{"compound": "AgZn2InS4 (silver zinc indium sulfide)", "space_group": "Pmn21, orthorhombic", "system": "sodium on the zinc site (Na_{Zn})", "method": "the study of a defect (r2SCAN, against HSE06's band edges, with one trapped carrier's self-interaction removed)", "E_f(defect) at EF = (EV + EC)/2 for the most favorable chemical potentials [eV]": 0.61}
{"compound": "MgCd3Te4", "space_group": "Amm2", "system": "Cu on Cd's site", "method": "the study of a defect (r2SCAN+rVV10, against HSE06's band edges, with one trapped carrier's self-interaction removed)", "E_f(defect) at EF = (EV + EC)/2 for the most favorable chemical potentials [eV]": 0.32}
{"compound": "Pb2SbI", "space_group": "R-3m, rhombohedral", "system": "carbon interstitial (C_{i})", "method": "the study of a defect (r2SCAN+rVV10, against HSE06's band edges)", "E_f(defect) at EF = (EV + EC)/2 for the most favorable chemical potentials [eV]": 3.37, "energy to form the interstitial from its elemental reservoir at a mid-gap Fermi level [eV]": 3.37}
{"compound": "forsterite (magnesium orthosilicate)", "system": "silicon antisite on the magnesium site (Si_{Mg})", "method": "the study of a defect (r2SCAN, against HSE06's band edges)", "E_f(defect) at EF = (EV + EC)/2 for the most favorable chemical potentials [eV]": 1.46}
{"compound": "ordered CdSe0.25S0.75", "space_group": "Pmn21, orthorhombic", "system": "silver interstitial (Ag_{i})", "method": "the study of a defect (r2SCAN, against HSE06's band edges)", "E_f(defect) at EF = (EV + EC)/2 for the most favorable chemical potentials [eV]": 0.69, "energy to form the interstitial from its elemental reservoir at a mid-gap Fermi level [eV]": 0.69}
{"compound": "spinel zinc thioaluminate", "system": "hydrogen interstitial (H_{i})", "method": "the study of a defect (r2SCAN, against HSE06's band edges)", "E_f(defect) at EF = (EV + EC)/2 for the most favorable chemical potentials [eV]": 1.90, "formation energy of H_i⁺ at the VBM [eV]": 0.19}
{"compound": "Ga2SiSe", "space_group": "I-42d, tetragonal", "system": "boron interstitial (B_{i})", "method": "the study of a defect (r2SCAN, against HSE06's band edges)", "E_f(defect) at EF = (EV + EC)/2 for the most favorable chemical potentials [eV]": 3.39, "energy to form the interstitial from its elemental reservoir at a mid-gap Fermi level [eV]": 3.34}
{"compound": "Ca4Ta6O19 (calcium tantalum oxide)", "space_group": "I23, cubic", "system": "silver on the calcium site (Ag_{Ca})", "method": "the study of a defect (r2SCAN, against HSE06's band edges)", "E_f(defect) at EF = (EV + EC)/2 for the most favorable chemical potentials [eV]": 1.28}
{"compound": "ordered In0.5Ga0.25Al0.25P", "space_group": "P2221, orthorhombic", "system": "silicon on the phosphorus site (Si_{P})", "method": "the study of a defect (r2SCAN+rVV10, against HSE06's band edges)", "E_f(defect) at EF = (EV + EC)/2 for the most favorable chemical potentials [eV]": 0.83}
{"compound": "Zn2TeSe", "space_group": "P-4m2", "system": "Cu on Zn's site", "method": "the study of a defect (r2SCAN+rVV10, against HSE06's band edges, with one trapped carrier's self-interaction removed)", "E_f(defect) at EF = (EV + EC)/2 for the most favorable chemical potentials [eV]": 0.15}
{"compound": "Sn(SCN)F", "space_group": "Pnma, orthorhombic", "system": "aluminum interstitial (Al_{i})", "method": "the study of a defect (r2SCAN+rVV10, against HSE06's band edges)", "E_f(defect) at EF = (EV + EC)/2 for the most favorable chemical potentials [eV]": 5.74, "energy to form the interstitial from its elemental reservoir at a mid-gap Fermi level [eV]": 0.30}
{"compound": "rhombohedral sodium niobate", "space_group": "R3c, rhombohedral", "system": "hydrogen interstitial (H_{i})", "method": "the study of a defect (r2SCAN, against HSE06's band edges)", "E_f(defect) at EF = (EV + EC)/2 for the most favorable chemical potentials [eV]": -0.08}